crystal & space group & theory & result \\
\hline
LiMnCoSi & F-43m & GGA-PBE & volume of the conventional unit cell 178.6 Å³; number of atoms in the cell 16 \\
delta-AuSn & P63/mmc & OFR2 & volume of the conventional unit cell (4 atoms) 90.16 Å³ \\
Ta5Al & Cmmm & TM & volume of the conventional unit cell 209.9 Å³; number of formula units Z 2 \\
CaMn(SO4)2 & C2/m & r2SCAN+U & volume of the conventional unit cell 310.6 Å³; number of atoms in the cell 24; volume per atom 12.94 Å³ \\
dipotassium monoxide & P-62m & HSE06+D3 & volume of the conventional unit cell (9 atoms) 164.2 Å³ \\
In2S3 & R-3c & PBEsol+D3 & volume of the conventional unit cell (hexagonal axes, 30 atoms) 662.0 Å³ \\
zirconium(II) iodide & P6_3/mmc & r2SCAN+rVV10 & volume of the conventional unit cell (Z = 2) 186.5 Å³ \\
Rh2TiW & P4/mmm & GGA-PBE & volume of the conventional unit cell (4 atoms) 59.88 Å³; volume per atom 14.97 Å³ \\
tetragonal strontium acetylide & I4/mmm & vdW-DF2 & volume of the conventional unit cell (Z = 2) 119.8 Å³; volume per atom 19.96 Å³ \\
ordered PbZr0.5Ti0.5O3 & Imm2 & GGA-PBE & volume of the conventional unit cell (20 atoms) 278.2 Å³; volume per atom 13.91 Å³ \\
F5MgSb & P2_1/c & r2SCAN+rVV10 & volume of the conventional unit cell 374.9 Å³; number of formula units Z 4 \\
CrHfN6Zr4 & C2/m & GGA-PBEsol & volume of the conventional unit cell 300.5 Å³; number of atoms in the cell 24 \\